First-principles data

- Nb3Te0.5Pt0.5 (Pm-3n), randomly mixed alloy: r2SCAN meta-GGA mixing energy 22.3 meV/atom, interaction parameter 0.356 eV per shared site, density 10.26 g/cm³, volume above Vegard's law 0.2 %
- Y0.625La0.375ScO3 (Pnma), randomly mixed alloy: r2SCAN meta-GGA mixing energy 11.8 meV/atom, interaction parameter 0.252 eV per shared site, density 5.26 g/cm³, volume above Vegard's law 0.2 %
- Gd1.5La0.5O3 (Ia-3), randomly mixed alloy: r2SCAN meta-GGA mixing energy 9.7 meV/atom, interaction parameter 0.129 eV per shared site, net spin moment 0.00 μB/atom, density 7.16 g/cm³, volume above Vegard's law -0.1 %
- Mg0.625Ni0.375S (Fm-3m), random alloy: r2SCAN meta-GGA mixing energy 48.3 meV/atom, interaction parameter 0.412 eV per shared site, density 3.52 g/cm³, volume above Vegard's law 0.9 %